Calculated properties

Crystal & Space group & Case & Functional & Result & expt. \\
\hline
t-zirconia & - & no spin & r2SCAN+rVV10 & ρ 6.09 g/cm3; energy of cohesion 7.67 eV atom⁻¹ & ZrO2 (monoclinic, P21/c): cohesive energy = 7.63 eV per atom (atomization enthalpy at 298 K, thermochemical cycle); ZrO2 (tetragonal, P42/nmc): density = 6.1 g/cm³ (theoretical density) \\
Cs4KHg3F12 & Im-3m & - & r2SCAN meta-GGA & PDOS(EF) of mercury 5d orbitals per eV per atom of Hg 0.68; PDOS(EF) of fluorine 2p orbitals per eV per atom of F 0.32 & - \\